| crystal | symmetry | theory | cell volume V (Z = 2) [Å³] | volume per atom [Å³] |
|---|---|---|---|---|
| W3Pt | Pm-3n, cubic | EAM (force field) | 132.5 | 16.56 |